Computed values

HSE06 run on Ti3SnO8(011) surface [Immm], terminated by 2 O, with 2 Ti beneath, from the bulk band edges finished: CBM depth below vacuum = 5.21 eV